Calculated properties

## Mg₂LaAg (space group F-43m, no. 216)
GGA-PBEsol results
unit cell volume: 378.2 Å³
number of formula units Z: 4
volume per atom: 23.64 Å³

## RbICl₂ (space group Pa-3, no. 205)
r²SCAN results
unit cell volume: 579.4 Å³
number of atoms in the cell: 16

## Zr₅GeN₈ (space group I-4, no. 82)
GGA-PBEsol results
unit cell volume: 302.3 Å³
number of atoms in the cell: 28
volume per atom: 10.80 Å³

## SnSiSe4 (space group F-43m)
revPBE results
unit cell volume: 1654 Å³
number of atoms in the cell: 24

## RbTm₅TeS₇ (space group Cm, no. 8)
r²SCAN+rVV10 results
unit cell volume: 732.5 Å³
number of formula units Z: 2

## GaB₃P₄ (space group P-43m, no. 215)
GGA-PBEsol results
unit cell volume (Z = 1): 108.0 Å³

## PtGeSe (space group Pca2₁, no. 29)
r²SCAN results
unit cell volume (Z = 4): 222.9 Å³
volume per atom: 18.57 Å³

## Ga₂TeSe (space group P3m1, no. 156)
MACE-MPA-0+D3(BJ) (machine-learned potential) results
unit cell volume: 429.9 Å³
number of atoms in the cell: 16
volume per atom: 26.87 Å³

## NbW₂CN₂ (space group Cm, no. 8)
PET-MAD-S 1.6 (machine-learned potential) results
unit cell volume: 126.2 Å³
number of formula units Z: 2

## L10 PdAu
EAM (force field) results
unit cell volume (2 atoms): 31.66 Å³

## Li₃AgCl₄ (space group Pm-3m, no. 221)
GGA-PBEsol results
unit cell volume (8 atoms): 144.1 Å³
volume per atom: 18.02 Å³

## TaC (space group P-62m, no. 189)
HSE12 results
unit cell volume: 71.95 Å³
number of formula units Z: 3
volume per atom: 11.99 Å³